1. YAlO3(100) grown on Rh2O3(001): r²SCAN+rVV10 work of separation 3.30 J/m², shortest distance across 1.86 Å, interface dipole -1.20 eV